Calculated properties

formula & symmetry & functional & remark & result \\
\hline
CsGdZnTe$_3$ & Cmcm & B3LYP & in its own antiferromagnetic order & magnetic moment per formula unit 0.00 μB \\
Pb$_3$MnCl$_8$ & C222 & r2SCAN+U+rVV10 & - & net moment 5.00 μB/formula unit \\